Computed values

Calculations on interstitial Cu in BiCu3S3 (P212121) with HSE06 yield a transition level above valence band (+1/0) of 1.25 eV and a transition level below conduction band (+1/0) of 0.46 eV. Calculations on CaPd₄ZnAl₂ (R3̄m) with r²SCAN yield a bulk modulus of 87 GPa. Calculations on vanadium diffusing interstitially in rhombohedral LiTaO₃ (R3c) (2+ charge state, unpaired electrons: 3) with r²SCAN yield a migration barrier (in all three dimensions) of 2.56 eV. Calculations on HfZrTa₂Ge₂ (I4mm) (+1% axial strain in the [110] direction) with PBEsol yield a lowest optical phonon at the zone centre (negative if imaginary) of 97.14 cm⁻¹. With evGW0@r2SCAN, we obtain for CsKO₂ (C2/c) a theoretical band gap of 4.2 eV. With r²SCAN, we obtain for Sr5Ir2Zn5 (C2/m) a unscreened plasma energy of free electrons of 2.82 eV, a least unscreened plasma energy over polarisations of 2.18 eV, a lowest plasmon of 11.01 eV, a plasmonic quality −ε1/ε2 at 633 nm of 0.21, a sunlight absorbed by an opaque piece of 43 % and a daylight through a 10 nm film of 38 %. Calculations on CuIn₂S₄ (I4̄) with r²SCAN yield a volume of 23 Å³/atom. With r²SCAN, we obtain for CsSnI₂Cl (Cm) a r2SCAN gap without the coupling of 0.48 eV. With PBEsol, we obtain for Cs₂KI₃ (P3̄m1) a volume of 51 Å³/atom. Calculations on an Y₃Ni₄B₄C₃(101) slab (I4/mmm) (top layer Y, then Ni, B, C and Y) with r²SCAN yield a work function of 3.2 eV. Calculations on PbNp₂Br₈ (C2/m) with r2SCAN+rVV10 yield a formation energy of -1.7 eV/atom. Calculations on an ultrathin sheet of SnAsSe₃ (two monolayers in the same orientation, selenium above selenium) with HSE06+D3(BJ) yield a theoretical band gap of 0.0 eV. Calculations on Zr15MnSi16 (C2) with LDA yield a formation energy of -0.9 eV/atom. Calculations on ZrTa2B6 (P6/mmm) with r²SCAN yield a width of hyperbolic range of 0.00 eV and a mean interband ε2 from 800 to 2500 nm of 28. Calculations on Cu₂NiGeTe₄ (I4̄2m) with r2SCAN+rVV10 yield a nearest neighbours (Ni–Te) of 2.47 Å, a nearest neighbours (Cu–Te) of 2.53 Å and a nearest neighbours (Ge–Te) of 2.65 Å. Calculations on C_{P} in Sr₂ZnP₂ (Cmc2₁) (4a (0, 0.17, 0.72)) with HSE06 yield a transition level above valence band (0/-1) of 0.39 eV and a transition level below conduction band (0/-1) of 1.15 eV. Calculations on ScCoPtAl (F4̄3m) with r²SCAN yield a shear modulus of 75.4 GPa, a Young's modulus of 194 GPa, a Poisson ratio of 0.29, a density of 9.09 g/cm³, a hydrostatic bulk modulus of 151 GPa and a universal anisotropy index of 0.25. With RPA@r2SCAN, we obtain for MgAu₂ZnGa (P3m1) a formation energy of -0.3 eV/atom. With r2SCAN+rVV10, we obtain for Zn2GeTe4 (I-42m) an electron density of states mass of 0.46 m_e, an effective density of conduction states at 300 K of 7.8e+18 per cm³, a distance to the next conduction band of 1.48 eV, a hole mass of 0.58 m_e, a hole density of states mass of 1.7 m_e and an effective density of valence states at 300 K of 5.3e+19 per cm³. Calculations on Ta₂NbMoP₄ (Pmm2) with MACE-MPA-0 (machine-learned potential) yield a lowest optical phonon at the zone centre (negative if imaginary) of 81.93 cm⁻¹. Calculations on Rb₂ZrClI₃Br₂ (Cm) with r2SCAN+D3(BJ) yield a mean electronic relative permittivity of 3.455 and a long-wavelength refractive index (mean over directions) of 1.859. Calculations on MnFe₂Ge₃ (Cmmm) with r²SCAN yield a volume of 15 Å³/atom. Calculations on LaMg₈Cu₄ (I4/mmm) with r²SCAN yield a shear modulus of 23.5 GPa, a Young's modulus of 62.1 GPa, a Poisson ratio of 0.32, a density of 3.96 g/cm³, a hydrostatic bulk modulus of 57.6 GPa and a universal anisotropy index of 1.4. With r²SCAN, we obtain for YRh on GaAs(001) an interface energy of -0.40 J/m². Calculations on ZnO (R3m) with r²SCAN yield an energy above hull of 0.0 meV/atom, a cohesive energy of 3.79 eV/atom and a density of 5.73 g/cm³. Experimentally, ZnO (P63mc) has a density of 5.606 g/cm³ (bulk). Experimentally, ZnO (hexagonal, P63mc) has a cohesive energy of 3.7563 eV per atom (0 K). With r²SCAN, we obtain for Ca₄InSnN₂ (Amm2) a mean interband ε2 from 800 to 2500 nm of 10. Calculations on Bi₂CoRhO₆ (P2₁/c) with r2SCAN+U yield an elastic constant (C46) of 0.1 GPa. With HSE06, we obtain for an Au_{Si}-In_{Si} pair in diamond cubic Si (remark: at or just beyond a band edge in HSE06) a transition level above valence band (+2/+1) of -0.09 eV and a transition level below conduction band (+2/+1) of 1.23 eV. Calculations on Ba₂Mg₁₂In₅ (R3̄m) with r²SCAN yield an electrons per atom (filled shells, Ba 5p) of 6.0, a band centre from the Fermi level (filled shells, Ba 5p) of -13.91 eV, an electrons per atom (filled shells, In 5s) of 1.5, a band centre from the Fermi level (filled shells, In 5s) of -5.58 eV, an electrons per atom (filled shells, In 5p) of 3.1 and a band centre from the Fermi level (filled shells, In 5p) of -2.77 eV. With r²SCAN, we obtain for a γ-TeO₂(001) slab (top layer O, then Te, from the bulk band edges) a surface ionization energy of 5.7 eV. Calculations on Ga₅N₂PAs₂ (R3m) with PET-OMAD-S (machine-learned potential) (remark: without LO-TO splitting) yield a highest zone-center phonon of 605 cm-1. With r²SCAN, we obtain for Sm2Ta2O7Cl2 (C2/m) (at 300 K) a cubic forces at classical thermal displacements percent of harmonic of 13, a four phonon percent of heat carrying phonons scattering of 5 and a tunnelling percent of conductivity of 6.